Se8TaW3 (space group No. 44), +1% [100] uniaxial strain / DFT-LDA / density of states within about 0.4 eV of the Fermi level: 0.282 states/eV per atom
SiTa2 (space group No. 62) / r2SCAN+rVV10 / density of states within about 0.4 eV of the Fermi level: 0.330 states/eV per atom
hcp Ag (space group No. 194) / HSE / density of states within about 0.4 eV of the Fermi level: 0.241 states/eV per atom / highest zone-centre vibration of the computed cell: 151.0 cm⁻¹
SnSi4C2Ge3 (space group Cm), Bi substituting for Si (next to 2 C), 1 in 12 / HSE / density of states within about 0.4 eV of the Fermi level: 0.122 states/eV per atom
P2SbSr4 (space group No. 122), neutral P vacancy defect (VP), periodic cell with 28 atoms / GGA-PBEsol / density of states within about 0.4 eV of the Fermi level: 0.461 states/eV per atom
AsIn2P (space group No. 164), P-3m1 atomic arrangement with 12% mixed pairs / SCAN+rVV10 / density of states within about 0.4 eV of the Fermi level: 0.345 states/eV per atom
4Hb-Se2Ta / r2SCAN+D3(BJ)-ATM+SOC / density of states within about 0.4 eV of the Fermi level: 0.517 states/eV per atom
Hf3Se7Te3Zr2 (space group No. 156) / r2SCAN+rVV10 / density of states within about 0.4 eV of the Fermi level: 0.182 states/eV per atom
Bi2Hf3ZnZr3 (space group No. 157), neutral antisite Hf on the Bi sublattice (HfBi), periodic cell with 27 atoms / OFR2 / density of states within about 0.4 eV of the Fermi level: 0.734 states/eV per atom
Ca2Ga4InZn3 (space group No. 21) / BLYP / density of states within about 0.4 eV of the Fermi level: 0.308 states/eV per atom
Ca3La3Al2GaSi3 (space group C2) / r²SCAN / density of states within about 0.4 eV of the Fermi level: 0.499 states/eV per atom / highest zone-centre vibration of the computed cell: 334.7 cm⁻¹ / energy of mixing from CaLaGaSi and CaLaAlSi in the Amm2 structure: 0.986 meV/atom
C2Mo3N2Ta (space group No. 187), substitutional P on the C site (PC), substitution level 1/8 / r2SCAN+SOC / density of states within about 0.4 eV of the Fermi level: 0.243 states/eV per atom